Q: What does HSE06, with r2SCAN's spin-orbit correction give for beta-CdP$_{2}$?
A: The computed photodiode E$_{g}$ is 2.13 eV.